formula & symmetry & system & theory & electronic specific heat coefficient C_el/T [mJ/(mol K²)] \\
\hline
HfV3Si2C6 & P3m1 & - & PBEsol+DMFT & 21.61 \\
PdNi₂Ga & P4/mmm & (110)-plane biaxial strain: +0.8% & PBEsol+DMFT & 26.560 \\
NdCoSi₃ & I4mm & - & PBEsol+DMFT & 4.380 \\
Ni₄CuAg₂ & Cmcm & - & PBEsol+DMFT & 84.28 \\
Hf₅Mn₄Fe & P4/mmm & - & PBEsol+DMFT & 78.25 \\
HfVFeNi & P4mm & - & PBEsol+DMFT & 10.796 \\
LaCoNiP₂ & I-4m2 & (001)-plane biaxial strain: +1% & PBEsol+DMFT & 20.715 \\
Ti₃Cu & Pm-3n & - & PBEsol+DMFT & 17.240 \\
TaFeRhZn & F-43m & (110) surface, 4.2 Å thick & PBEsol+DMFT & 28.148 \\
WCo & Pmma & - & PBEsol+DMFT & 4.956 \\
CoCu₈ & I4/mmm & - & PBEsol+DMFT & 48.924 \\
FeSi & Pm-3m & (110) surface, 5.8 Å thick & PBEsol+DMFT & 6.172 \\